Simulation summary

At the BLYP level, RbKIn2PbSn [Imm2] shows a volume of the unit cell of 962.5 Å³ and a number of formula units Z of 4.
At the r2SCAN meta-GGA level, TlCdRhCl₆ [P312] shows a volume of the unit cell of 256.7 Å³, a number of formula units Z of 1 and a volume per atom of 28.53 Å³.